Calculated properties

[r2SCAN+rVV10 with HSE06 band edges] MgCd2Te3 (space group Cc, monoclinic), vacant Mg site, growth conditions most conducive to defect formation (remark: further charges may be stable): ΔEf(q = +2) with the Fermi energy at the VBM = 1.55 eV, ΔEf(q = 0) with the Fermi energy at the VBM = 2.08 eV, ΔEf(q = -1) with the Fermi energy at the VBM = 2.39 eV, ΔEf(q = -2) with the Fermi energy at the VBM = 3.39 eV
[r2SCAN+rVV10] MgZnBe2Se4 (space group I-4, tetragonal): volume per atom = 20 Å3/atom
[HSE06] Pd3InO6 (space group Cmmm): largest unsigned sphere-projected magnetic moment among palladium sites = 0.30 μ_B
[r2SCAN+rVV10] CaSn2Se3 (space group P-3m1): elastic constant C11 = 93.2 GPa, elastic constant C12 = 28.1 GPa, elastic constant C13 = 41.5 GPa, elastic constant C33 = 84.6 GPa, elastic constant C44 = 46.9 GPa, elastic constant C14 = 18.4 GPa
[r2SCAN] Mg3Hf2Ni2 (space group Cmmm, orthorhombic): ρ × λ (worst axis) = 32.0 ×10⁻¹⁶ Ω m²
[r2SCAN] Pd6AlSe2 (space group I4mm, tetragonal): average Bader volume of Pd = 16.9 Å³, average Bader volume of Al = 7.1 Å³, average Bader volume of Se = 22.0 Å³
[r2SCAN] Tm3Ir2Cd (space group P4/mmm, tetragonal): volume per atom = 21 Å3/atom
[r2SCAN] Fe3Pd6Cu2 (space group C2/m, monoclinic): number of 3d electrons per iron atom in filled states = 6.5, mean energy of the filled iron 3d states measured from the Fermi level = -3.57 eV, number of 4d electrons per palladium atom in filled states = 9.4, mean energy of the filled palladium 4d states measured from the Fermi level = -3.19 eV, number of 3d electrons per copper atom in filled states = 9.8, mean energy of the filled copper 3d states measured from the Fermi level = -2.61 eV